Q: What does r²SCAN give for Cu2HgGeSe2Te2 in P1?
A: The total energy with respect to the Fmm2-ordered phase is -1.760 meV/atom.